Simulation summary

| crystal | space group | case | theory | result |
|---|---|---|---|---|
| Pt$_{12}$Pd$_{3}$Fe | P4/mmm | - | r2SCAN meta-GGA | E_above_hull 3 meV per atom; E$_{coh}$ 5.43 eV per atom; Fermi-level density of states 1.23 per eV per atom; Sommerfeld parameter γ from the bare DOS at E$_{F}$ 46.2 mJ/(mol K²); crystallographic density D$_{x}$ 18.73 g/cc; DFT+SOC formation energy -0.102 eV per atom |
| Zn$_{2}$SbTi$_{3}$O$_{8}$ | R$\bar{3}$m | +1% (10$\bar{1}$0) biaxial strain | PBEsol+DMFT | Sommerfeld parameter γ 21.80 mJ/(mol K²) |